Crystal; Space group; Method; Result
Ta2Ni3Rh; Amm2; r2SCAN meta-GGA; "unit cell volume (12 atoms) 163.2 Å³; volume per atom 13.60 Å³"
epsilon-indium monoselenide; P-6m2; optB88-vdW; unit cell volume (Z = 4) 242.8 Å³
platinum ditelluride; P-3m1; DFT (PBEsol); unit cell volume (Z = 1) 72.83 Å³
NaScAg2Cl6; R3; r2SCAN meta-GGA; "unit cell volume (hexagonal axes) 717.9 Å³; number of formula units Z 3"